Simulation summary

[r2SCAN meta-GGA] LiCa₂IrO₆ (No. 14): energy above the convex hull = 16 meV per atom, cohesive energy = 5.00 eV atom⁻¹, total density of states (TDOS) at EF = 0.34 per eV per atom, bare Sommerfeld coefficient = 8.0 mJ/(mol K²), calculated density = 5.48 g/cm³, formation energy per atom including spin-orbit coupling = -2.020 eV atom⁻¹